DFT results

We ran r²SCAN on AgBi2O4 in P4/ncc, #130 (at T = 300 K) and found that its 100 × F_cubic/F_harmonic at classical thermal displacements is 18, its percent 4-phonon contribution to τ⁻¹ of heat-carrying phonons is 8 and its percentage contribution of tunneling to thermal conductivity is 8.

We ran r2SCAN+rVV10 on BaAl2Te2Se2 in Cccm, #66 (at T = 300 K) and found that its 100 × F_cubic/F_harmonic at classical thermal displacements is 19, its percent 4-phonon contribution to τ⁻¹ of heat-carrying phonons is 10 and its percentage contribution of tunneling to thermal conductivity is 6.

We ran r2SCAN+U on NiAlCrO4 in P4122 (at 600 K) and found that its 100 × F_cubic/F_harmonic at classical thermal displacements is 20, its percent 4-phonon contribution to τ⁻¹ of heat-carrying phonons is 5 and its percentage contribution of tunneling to thermal conductivity is 5.

When HgBeTe2 in I-42d, #122 (at T = 300 K) is calculated with r2SCAN+rVV10, the 100 × F_cubic/F_harmonic at classical thermal displacements is 22, the percent 4-phonon contribution to τ⁻¹ of heat-carrying phonons is 25 and the percentage contribution of tunneling to thermal conductivity is 5.

We ran r2SCAN+rVV10 on Ga2Te3 (gallium sesquitelluride) in I41md, #109 (at T = 600 K) and found that its 100 × F_cubic/F_harmonic at classical thermal displacements is 28, its percent 4-phonon contribution to τ⁻¹ of heat-carrying phonons is 33 and its percentage contribution of tunneling to thermal conductivity is 17.

We ran r2SCAN+rVV10 on InCrSe3 in Pnma (at 600 K) and found that its 100 × F_cubic/F_harmonic at classical thermal displacements is 25, its percent 4-phonon contribution to τ⁻¹ of heat-carrying phonons is 15 and its percentage contribution of tunneling to thermal conductivity is 5.

When Ag2MnSnS4 in I-42m, #121 (at T = 300 K) is calculated with r²SCAN, the 100 × F_cubic/F_harmonic at classical thermal displacements is 23, the percent 4-phonon contribution to τ⁻¹ of heat-carrying phonons is 35 and the percentage contribution of tunneling to thermal conductivity is 13.

When SrSiTeO6 in P312, #149 (at T = 600 K) is calculated with r²SCAN, the 100 × F_cubic/F_harmonic at classical thermal displacements is 16, the percent 4-phonon contribution to τ⁻¹ of heat-carrying phonons is 10 and the percentage contribution of tunneling to thermal conductivity is 7.

When Cu3Au-type Pt3In (at T = 300 K) is calculated with r²SCAN, the 100 × F_cubic/F_harmonic at classical thermal displacements is 17, the percent 4-phonon contribution to τ⁻¹ of heat-carrying phonons is 9 and the percentage contribution of tunneling to thermal conductivity is 4.

When tetragonal yttrium dicarbide in I4/mmm, #139 (at T = 300 K) is calculated with r²SCAN, the 100 × F_cubic/F_harmonic at classical thermal displacements is 18.

We ran r2SCAN+rVV10 on beta-MgCl2 in P-3m1 (at 600 K) and found that its 100 × F_cubic/F_harmonic at classical thermal displacements is 28, its percent 4-phonon contribution to τ⁻¹ of heat-carrying phonons is 15 and its percentage contribution of tunneling to thermal conductivity is 5.

We ran r²SCAN on AlH3 in Cmcm (at 600 K) and found that its 100 × F_cubic/F_harmonic at classical thermal displacements is 27, its percent 4-phonon contribution to τ⁻¹ of heat-carrying phonons is 12 and its percentage contribution of tunneling to thermal conductivity is 6.

We ran r²SCAN on BaBiO(BO3) in Pnma, #62 (at T = 600 K) and found that its 100 × F_cubic/F_harmonic at classical thermal displacements is 22, its percent 4-phonon contribution to τ⁻¹ of heat-carrying phonons is 15 and its percentage contribution of tunneling to thermal conductivity is 25.

We ran r²SCAN on Ca2MgO3 in P-3m1, #164 (at T = 300 K) and found that its 100 × F_cubic/F_harmonic at classical thermal displacements is 13, its percent 4-phonon contribution to τ⁻¹ of heat-carrying phonons is 12 and its percentage contribution of tunneling to thermal conductivity is 3.

We ran r²SCAN on Ba2Nb5O9 in P4/mmm, #123 (at T = 600 K) and found that its 100 × F_cubic/F_harmonic at classical thermal displacements is 20, its percent 4-phonon contribution to τ⁻¹ of heat-carrying phonons is 11 and its percentage contribution of tunneling to thermal conductivity is 8.

When Ni2ZrSnO6 in R3, #146 (at T = 600 K) is calculated with r2SCAN+U, the 100 × F_cubic/F_harmonic at classical thermal displacements is 21, the percent 4-phonon contribution to τ⁻¹ of heat-carrying phonons is 7 and the percentage contribution of tunneling to thermal conductivity is 9.

We ran r²SCAN on Al2(SeO3)3 (aluminium selenite) in P63/m, #176 (at T = 600 K) and found that its 100 × F_cubic/F_harmonic at classical thermal displacements is 20, its percent 4-phonon contribution to τ⁻¹ of heat-carrying phonons is 18 and its percentage contribution of tunneling to thermal conductivity is 18.

We ran r2SCAN+U on Cs2V4O9 in P42/m (at 300 K) and found that its 100 × F_cubic/F_harmonic at classical thermal displacements is 16, its percent 4-phonon contribution to τ⁻¹ of heat-carrying phonons is 19 and its percentage contribution of tunneling to thermal conductivity is 18.

We ran r²SCAN on SrMgSi in Pnma, #62 (at T = 600 K) and found that its 100 × F_cubic/F_harmonic at classical thermal displacements is 25, its percent 4-phonon contribution to τ⁻¹ of heat-carrying phonons is 9 and its percentage contribution of tunneling to thermal conductivity is 11.

When Cd3BeO4 in Pmn21 (at 300 K) is calculated with r²SCAN, the 100 × F_cubic/F_harmonic at classical thermal displacements is 21, the percent 4-phonon contribution to τ⁻¹ of heat-carrying phonons is 12 and the percentage contribution of tunneling to thermal conductivity is 5.

We ran r²SCAN on BaZn2(BO3)2 in P212121, #19 (at T = 300 K) and found that its 100 × F_cubic/F_harmonic at classical thermal displacements is 15.

When V(CO3)2 (vanadium(IV) carbonate) in P21/c, #14 (at T = 300 K) is calculated with r2SCAN+U, the 100 × F_cubic/F_harmonic at classical thermal displacements is 13, the percent 4-phonon contribution to τ⁻¹ of heat-carrying phonons is 28 and the percentage contribution of tunneling to thermal conductivity is 11.

When NiSO4 (nickel sulphate) in P21/m, #11 (at T = 600 K) is calculated with r2SCAN+U+rVV10, the 100 × F_cubic/F_harmonic at classical thermal displacements is 18, the percent 4-phonon contribution to τ⁻¹ of heat-carrying phonons is 17 and the percentage contribution of tunneling to thermal conductivity is 11.

We ran r2SCAN+U on FeTi2O5 (ferrous dititanate) in Cmcm, #63 (at T = 300 K) and found that its 100 × F_cubic/F_harmonic at classical thermal displacements is 14, its percent 4-phonon contribution to τ⁻¹ of heat-carrying phonons is 8 and its percentage contribution of tunneling to thermal conductivity is 8.

When NiFe2(PO4)3 in R-3c, #167 (at T = 300 K) is calculated with r2SCAN+U, the 100 × F_cubic/F_harmonic at classical thermal displacements is 16, the percent 4-phonon contribution to τ⁻¹ of heat-carrying phonons is 24 and the percentage contribution of tunneling to thermal conductivity is 25.

When scheelite lithium yttrium fluoride (at T = 300 K) is calculated with r²SCAN, the 100 × F_cubic/F_harmonic at classical thermal displacements is 19, the percent 4-phonon contribution to τ⁻¹ of heat-carrying phonons is 7 and the percentage contribution of tunneling to thermal conductivity is 9.

When CuTaO3 in C2/m (at 600 K) is calculated with r²SCAN, the 100 × F_cubic/F_harmonic at classical thermal displacements is 23, the percent 4-phonon contribution to τ⁻¹ of heat-carrying phonons is 29 and the percentage contribution of tunneling to thermal conductivity is 31.

When AlSe (aluminium monoselenide) in P-6m2, #187 (at T = 600 K) is calculated with r2SCAN+rVV10, the 100 × F_cubic/F_harmonic at classical thermal displacements is 23, the percent 4-phonon contribution to τ⁻¹ of heat-carrying phonons is 21 and the percentage contribution of tunneling to thermal conductivity is 1.

When Au3NbTe4 in P-43m (at 300 K) is calculated with r2SCAN+rVV10, the 100 × F_cubic/F_harmonic at classical thermal displacements is 22, the percent 4-phonon contribution to τ⁻¹ of heat-carrying phonons is 21 and the percentage contribution of tunneling to thermal conductivity is 2.

We ran r²SCAN on Ga2O(PO4) in P-1, #2 (at T = 300 K) and found that its 100 × F_cubic/F_harmonic at classical thermal displacements is 13, its percent 4-phonon contribution to τ⁻¹ of heat-carrying phonons is 20 and its percentage contribution of tunneling to thermal conductivity is 17.

We ran r²SCAN on BaGeTeO6 in P-6c2 (at 300 K) and found that its 100 × F_cubic/F_harmonic at classical thermal displacements is 12, its percent 4-phonon contribution to τ⁻¹ of heat-carrying phonons is 4 and its percentage contribution of tunneling to thermal conductivity is 3.

We ran r²SCAN on MgSn2O3 in Pnma (at 600 K) and found that its 100 × F_cubic/F_harmonic at classical thermal displacements is 25, its percent 4-phonon contribution to τ⁻¹ of heat-carrying phonons is 19 and its percentage contribution of tunneling to thermal conductivity is 25.